First-principles data

Task: estimate the r²SCAN result for Li4AlTcO6 (C2).
Answer: formation energy per atom -2.30 eV per atom

Task: estimate the r²SCAN result for Sr2TiSnO6 (Fm-3m).
Answer: formation energy per atom -2.95 eV per atom